Calculated properties

We ran r²SCAN on orthorhombic GaZr₃O (space group Cmcm) and found that its bulk modulus is 153 GPa.
When monoclinic Ag₂GeSbTe₄ (space group P2/m) is calculated with r²SCAN+rVV10, the bulk modulus is 62 GPa.
When Y2Sn3Sb (space group I41/amd) is calculated with r²SCAN, the bulk modulus is 62 GPa.
When SrLaRu2Si2 (space group P4mm) is calculated with PET-OMAD-S (machine-learned potential), the bulk modulus is 56 GPa.
We ran rVV10 on orthorhombic Ti₂S₃Te (space group Pmn2₁) and found that its bulk modulus is 33 GPa.
When tetragonal AuFeMn₂N (space group P4/mmm) is calculated with r²SCAN, the bulk modulus is 165 GPa.
When CaLa2Mg6 (space group P6/mmm) is calculated with r²SCAN, the bulk modulus is 32 GPa.
We ran r²SCAN on FeCo3Sb4 (space group C2/m) and found that its bulk modulus is 77 GPa.